Q: What does DD-RSH-CAM give for S vacancy in In2GeS4 (Pnma) (site 4c at 0.38 0.25 0.47) (remark: further charges may be stable)?
A: The ε(2+/0) − E_v is 1.02 eV and the E_c − ε(2+/0) is 0.40 eV.

Task: estimate the DD-RSH-CAM result for O vacancy in Ge(SO3)2 (P21/c) (site 4e at 0.28 0.17 0.97).
Answer: ε(2+/+) − E_v 2.03 eV, E_c − ε(2+/+) 5.24 eV, ε(+/0) − E_v 3.80 eV, E_c − ε(+/0) 3.47 eV, ε(0/−) − E_v 5.53 eV and E_c − ε(0/−) 1.75 eV

Task: estimate the r2SCAN+rVV10 result for orthorhombic SrS2 (Immm).
Answer: n(S 3p) per atom summed over filled states 4.8 and occupied S 3p band centre relative to the VBM -3.09 eV

Q: What does r2SCAN+rVV10 give for orthorhombic Cs2PtSe2 (Immm)?
A: The conduction-band density-of-states effective mass is 3.2 m₀, the effective DOS N_c (T = 300 K) is 1.4e+20 cm^-3, the energy separation to the next conduction band is 1.42 eV, the m_h* is 1.1 m₀, the DOS effective mass m*_DOS (holes) is 1.1 m₀ and the effective valence band density of states (300 K) is 2.8e+19 cm^-3.

Task: estimate the r2SCAN+rVV10 result for YGaS3 (Ama2).
Answer: shortest Ga–S distance 2.23 Å and shortest Y–S distance 2.66 Å

Task: estimate the DFT-r2SCAN result for hexagonal Sc6PtS2 (P-62m).
Answer: bulk modulus K 89 GPa

Q: What does r2SCAN+rVV10 give for Pt(100) deposited on CoSi(100)?
A: The ideal work of separation (W_sep) is 4.38 J m⁻², the shortest interatomic distance across the interface is 2.26 Å and the work function of the film minus that of the substrate is 1.23 eV.

Task: estimate the DFT-HSE06 result for hexagonal AlCo6P4 (P-6m2).
Answer: heat of formation -0.3 eV per atom

Task: estimate the DFT-r2SCAN result for cubic NaMg6GaS8 (Fm-3m) (carriers: electrons, per-atom: 0.05).
Answer: superconducting critical temperature T_c with 0.05 added electrons per atom in r2SCAN 4.8 K, T_c (anisotropic, r2SCAN, 0.05 e⁻/atom doping) 4.8 K, e-ph coupling parameter for 0.05 excess electrons per atom using the r²SCAN functional 0.64 and Allen-Dynes logarithmic average frequency ω_ln for n-type doping of 0.05 carriers per atom, calculated with r2SCAN 15.6 meV

Q: What does r2SCAN+rVV10 shifted to the HSE06 gap give for SrAcAgS3 (Cmcm)?
A: The direct absorption onset at α = 1 μm⁻¹ is 3.27 eV, the calculated energy difference ΔE (absorption onset minus band gap) is 0.35 eV, the direct absorption onset at α = 10 μm⁻¹ is 3.81 eV, the direct contribution to the absorption coefficient at 589 nm is 0.00 per μm and the maximum theoretical PV efficiency for a 0.5-micrometer-thick absorber (direct absorption only) is 2.2 %.

Q: What does DFT-r2SCAN give for orthorhombic Ca2CoNi2As3 (Immm)?
A: The Fermi-level DOS projected onto Ca 3d orbitals (per eV per Ca atom) is 0.18, the Fermi-level DOS projected onto Co 3d orbitals (per eV per Co atom) is 0.64, the Fermi-level DOS projected onto Ni 3d orbitals (per eV per Ni atom) is 0.86, the Fermi-level DOS projected onto As 4s orbitals (per eV per As atom) is 0.019 and the Fermi-level DOS projected onto As 4p orbitals (per eV per As atom) is 0.29.

Q: What does DFT-r2SCAN give for Sc8Co2Al (C2/m)?
A: The absolute value of eQV_zz/h at the aluminum nucleus is 2.99 MHz and the Al NQR frequency ν_NQR (highest line) is 0.889 MHz.

Task: estimate the DFT-r2SCAN result for tetragonal NaAmO2 (I41/amd).
Answer: Im ε_inter at ħω = 0.5 eV 9.6, Im ε_inter at ħω = 0.75 eV 9.5, Im ε_inter at ħω = 1 eV 2.8, Im ε_inter at ħω = 1.25 eV 3.3, Im ε_inter at ħω = 1.5 eV 1.7 and Im ε_inter at ħω = 2 eV 0.05

Task: estimate the DFT-r2SCAN result for CaLaAgGa (F-43m).
Answer: bulk modulus K 51 GPa

Task: estimate the DFT-r2SCAN result for tetragonal Y5AgGa4 (P4/mmm).
Answer: Im ε_inter at ħω = 3 eV 13 and Im ε_inter at ħω = 5 eV 5.2

Task: estimate the DFT-r2SCAN result for orthorhombic YScCr2B8 (Pmc21).
Answer: shear modulus 212 GPa, tensile modulus 476 GPa, Poisson's ratio (μ) 0.12, theoretical density 4.77 g/cm^3, bulk modulus under hydrostatic loading 208 GPa and universal anisotropy index A^U 0.06